Formula & Symmetry & System & Functional & Result \\
\hline
La$_{3}$IrZn & No. 69 & - & r²SCAN & states at the Fermi level per eV per atom of its element (La 5d) 0.89; states at the Fermi level per eV per atom of its element (La 4f) 0.11; states at the Fermi level per eV per atom of its element (Ir 5d) 0.39; states at the Fermi level per eV per atom of its element (Zn 3d) 0.013 \\
SrGe on diamond(001) & - & - & r²SCAN & interface energy 4.21 J/m² \\
orthorhombic LaTaO$_{4}$(110) surface & - & terminated by O over La & r²SCAN & surface energy 1.21 J/m² \\
La$_{2}$Ru & No. 62 & - & r²SCAN & permittivity at 633 nm (ε1) 2.9; permittivity at 633 nm (ε2) 22 \\